With DFT-HSE06, we obtain for Ga on Si's site in amorphous Si2N2O (remark: this method missed its lab check in oxides; a learned potential made the glass; only 3 of 6 sites gave a value) a standard deviation of the site distribution of vertical levels for the 0 to -1 transition, referenced to the valence band top of 0.39 eV.
Calculations on antisite Zr on the Al site in a-Zr18.18Al18.18O63.64 with DFT-HSE06 (remark: this method missed its lab check; a learned potential made the glass; only 2 of 6 sites gave a value) yield a standard deviation of the site distribution of vertical levels for the -1 to 0 transition, referenced to the valence band top of 0.25 eV.
With DFT-HSE06, we obtain for a Ni$_{\mathrm{Zn}}$ center in amorphous O$_{0.5714}$In$_{0.1429}$Ga$_{0.1429}$Zn$_{0.1429}$ (remark: this method missed its lab check; a learned potential made the glass; only 3 of 6 sites gave a value) a standard deviation of the site distribution of vertical levels for the +2 to +1 transition, referenced to the valence band top of 0.47 eV.
Calculations on a substitutional As impurity at the Y site in a-Y40O60 with DFT-HSE06 (remark: this method missed its lab check; a learned potential made the glass) yield a standard deviation of the site distribution of vertical levels for the +1 to +2 transition, referenced to the valence band top of 0.53 eV, a standard deviation of the site distribution of vertical levels for the +1 to 0 transition, referenced to the valence band top of 0.56 eV and a standard deviation of the site distribution of vertical levels for the -1 to 0 transition, referenced to the valence band top of 0.24 eV.